Computed values

formula	space group	system	method	result
monoclinic GeN4Sr4	P2_1/c	-	DFT-r2SCAN	mean Bader atomic volume of strontium 19.0 Å3; mean Bader atomic volume of germanium 10.2 Å3; mean Bader atomic volume of nitrogen 19.6 Å3
Sc3Zr2In3	Immm	-	DFT-r2SCAN	Fermi-level DOS projected onto Sc 3d orbitals (per eV per Sc atom) 0.66; Fermi-level DOS projected onto Zr 4d orbitals (per eV per Zr atom) 1.01; Fermi-level DOS projected onto In 5s orbitals (per eV per In atom) 0.018; Fermi-level DOS projected onto In 5p orbitals (per eV per In atom) 0.27
monoclinic MoO4Zr	C2/m	calculated at 300 K	r2SCAN+U	median free path of the heat carriers 37 nm; median v_g of heat-carrying phonons 3.9 km/s; median lifetime of heat-carrying phonons 8.0 ps
monoclinic Ag2CuIn2	C2/m	ε_biax = -1.5% in the (010) plane	DFT-r2SCAN	mean density of states in a window of roughly ±0.2 eV centred on E_F 0.264 states/eV per atom; strain energy 3.616 meV/atom; average of the two in-plane principal stresses (tension taken as positive) -2.078 GPa
diopside (CaMgSi2O6)	C2/c	N on O's site, site 8f at 0.15 0.02 0.0	DFT-HSE06	acceptor ionization energy (−/0) 2.10 eV; trap depth E_c − E_t (−/0) 4.91 eV
monoclinic NpO6V2	C2/m	-	DFT-HSE06	largest sphere-integrated Np moment magnitude 2.64 μB; largest sphere-integrated V moment magnitude 0.81 μB
tetragonal AgNbO4Rb2	I-42m	-	DFT-r2SCAN	lowest ω_opt(Γ) (< 0 if imaginary) 17.96 1/cm
trigonal HgI6NpSr	P312	-	r2SCAN+rVV10	distance between the nearest neptunium and iodine atoms 3.02 angstrom; distance between the nearest strontium and iodine atoms 3.27 angstrom; distance between the nearest mercury and iodine atoms 3.48 angstrom